Computed values

KAs<sub>4</sub>O<sub>6</sub>At (space group P6/mmm); r2SCAN+rVV10; As NQCC (absolute value) 181 MHz; highest-frequency As NQR line 90.3 MHz; electric field gradient V<sub>zz</sub> at O 10.2 ×10²¹ V/m²; O quadrupolar asymmetry parameter η<sub>Q</sub> 0.85; O NQCC (absolute value) 6.29 MHz; highest-frequency O NQR line 1.70 MHz
Co<sub>2</sub>PuBr<sub>8</sub> (space group C2/m); r2SCAN+U+rVV10 shifted to the HSE06 gap; principal index of refraction at λ = 589 nm with vibration direction 34° from c 1.43; refractive index at 589 nm for light polarized along b 1.72; index of refraction at 36° to the a-axis for a wavelength of 589 nm 1.98
Ag<sub>2</sub>RhF<sub>6</sub> (space group P4<sub>2</sub>/mnm); r2SCAN; calculated density 5.37 g/cc; formation energy ΔE<sub>cp</sub> relative to the most competing phases -12 meV per atom; cohesive energy per atom 3.37 eV atom⁻¹
Hf<sub>2</sub>ZrCo<sub>2</sub>Si<sub>3</sub> (space group Cmcm), neutral point defect V<sub>Si</sub> (next to 3 Co, 4 Hf, 1 Si and 1 Zr), pure-element reservoirs, 48-atom supercell; PBEsol; ΔE<sub>f</sub> 3.38 eV
AcAgHg (space group P-6m2); r2SCAN; ρλ along the worst axis 22.6 ×10⁻¹⁶ Ω m²
PbGe<sub>3</sub>O<sub>8</sub> (space group Cmmm); LDA; lowest optical phonon frequency at Γ (imaginary shown as negative) 91.24 1/cm
Ni<sub>12</sub>Al<sub>3</sub>Ge (space group P4/mmm); r2SCAN; ρλ along the worst axis 20.1 ×10⁻¹⁶ Ω m²; transport spin polarization P<sub>t</sub> 14 %
Ba<sub>8</sub>Sr<sub>6</sub>Pt (space group R-3); r2SCAN; m(Sr) 0.04 μB
RbNiH<sub>3</sub> (space group P6<sub>3</sub>/mmc); r2SCAN; net magnetization 0.00 μ_B/atom
Sr<sub>2</sub>Ge<sub>3</sub>O<sub>8</sub> (space group C2/m); r2SCAN shifted to the HSE06 gap; zero-frequency electronic refractive index 1.81; ion-clamped dielectric constant 3.27; n(589 nm) 1.83; birefringence in the long-wavelength limit 0.026; Δn at 589 nm 0.027; ν<sub>d</sub> 51
Zn<sub>4</sub>ScAlO<sub>7</sub> (space group P6<sub>3</sub>/mmc); r2SCAN; calculated density 5.021 g/cc; average nearest-neighbor distance ⟨d<sub>NN</sub>⟩ 1.950 Å; a-axis lattice constant 3.224 Å; c 32.73 Å; mean distance between the scandium site and the 6 closest atoms 2.132 Å [experiment: a = 3.243, c = 32.55 Å ((1,4)-type)]
L12 PtCu<sub>3</sub>, at 3 GPa; rMS-RPBEl; electronic DOS in a window of about ±0.2 eV centered on the Fermi energy 0.509 states/eV per atom
ErAuO3 (space group P21/m); r2SCAN; splitting of the top two valence bands 0.47 eV
Ca<sub>2</sub>FeAl<sub>2</sub>Si<sub>3</sub>O<sub>12</sub>(OH) (space group P2<sub>1</sub>/m); r2SCAN+U; theoretical min. direct gap 2.63 eV
RbKSnSe3 (space group P-1); r2SCAN+rVV10; K NQCC (absolute value) 0.946 MHz; highest-frequency K NQR line 0.490 MHz; electric field gradient V<sub>zz</sub> at Sn 12.0 ×10²¹ V/m²; Sn quadrupolar asymmetry parameter η<sub>Q</sub> 0.98
LiLaScCd (space group F-43m); PBEsol; lowest optical phonon frequency at Γ (imaginary shown as negative) 103.8 1/cm
Sn<sub>3</sub>Si<sub>5</sub>GeC<sub>3</sub> (space group Cm); PBEsol (remark: without LO-TO splitting); ω<sub>max</sub>(Γ) 710 1/cm
SrCa<sub>2</sub>Pd<sub>7</sub>Pt<sub>2</sub> (space group R-3m); r2SCAN; theoretical E<sub>g</sub>^SOC 0.00 eV
Mg2HgZn3Te6 (space group P3m1); PBEsol; electron effective mass 0.08 m_e
ordered NiTe<sub>1.5</sub>Se<sub>0.5</sub> (space group C2/m); r2SCAN+rVV10; 3d orbital population per Ni atom (occupied states) 8.8; centre of gravity of the occupied Ni 3d states with respect to the Fermi energy -2.61 eV; 5s orbital population per Te atom (occupied states) 1.9; centre of gravity of the occupied Te 5s states with respect to the Fermi energy -11.83 eV; 5p orbital population per Te atom (occupied states) 4.1; centre of gravity of the occupied Te 5p states with respect to the Fermi energy -3.69 eV
double perovskite Na<sub>2</sub>LiAlH<sub>6</sub>; PBEsol; one-third of the trace of the high-frequency dielectric tensor 3.772; direction-averaged n(0) 1.942; linear birefringence (e-ray index minus o-ray index) 0.000
ordered MgSe<sub>0.125</sub>Te<sub>0.875</sub> (space group Fmm2); TASK (remark: doubtful); electron effective mass 0.35 m_e
magnesium aluminate spinel, ε_[111] = +1.5%, uniaxial; r2SCAN (remark: doubtful: the k-mesh, or the interpolation on it, may be too coarse); strong-absorption edge at α = 10 × 10⁴ cm⁻¹ 6.631 eV
orthorhombic-I hafnia; r2SCAN; d<sub>NN</sub>(Hf–O) 2.04 Å
Ti<sub>5</sub>Fe<sub>4</sub>Ni (space group P4/mmm); HSEsol; theoretical band gap 0.00 eV
ScInO<sub>3</sub> (space group R-3), p-type conduction; r2SCAN with spin–orbit coupling; thermoelectric power at 600 K and a carrier density of 1e+18 cm⁻³ 855 μV/K; thermoelectric power at 600 K and a carrier density of 1e+19 cm⁻³ 656 μV/K; thermoelectric power at 600 K and a carrier density of 1e+20 cm⁻³ 458 μV/K; thermoelectric power at 600 K and a carrier density of 1e+21 cm⁻³ 261 μV/K
MoRh4Pt3 (space group I4/mmm); r2SCAN; average interband contribution to Im(ε) in the 800–2500 nm range 106
AcHICl (space group R3m), evaluated at temperature T = 300 K; r2SCAN+rVV10; frequency at 50% cumulative lattice thermal conductivity 37 1/cm; frequency at 90% cumulative lattice thermal conductivity 80 1/cm
Hf<sub>8</sub>C<sub>3</sub>N<sub>3</sub>S<sub>2</sub> (space group P-3m1); r2SCAN; 5d orbital population per Hf atom (occupied states) 2.6; centre of gravity of the occupied Hf 5d states with respect to the Fermi energy -4.24 eV; 2p orbital population per C atom (occupied states) 3.3; centre of gravity of the occupied C 2p states with respect to the Fermi energy -3.86 eV; 2p orbital population per N atom (occupied states) 4.1; centre of gravity of the occupied N 2p states with respect to the Fermi energy -5.98 eV
Ga5Al3PSb7 (space group Pmm2); HLE17; theoretical lowest direct band-gap energy E<sub>dir</sub> 0.472 eV
CsBiFeCl<sub>6</sub> (space group C2); r2SCAN+U+rVV10; density of states effective mass for electrons 11 m_e; N<sub>c</sub> at 300 K 9.2e+20 per cm³; E(next same-spin CB) − E(lowest CB) 0.15 eV; separation between the spin-up and spin-down conduction band minima 0.43 eV; hole effective mass m<sub>p</sub>* 7.8 m_e; hole density-of-states effective mass 3.9 m_e
magnesium pyrovanadate (Mg<sub>2</sub>V<sub>2</sub>O<sub>7</sub>) (space group C2/c), p-type conduction; HSE06 with spin–orbit coupling (remark: The holes are so heavy that they may hop rather than move in bands, which the calculation assumes); peak relaxation-time-normalized power factor at 300 K 8.0 ×10¹⁰ W/(m K² s)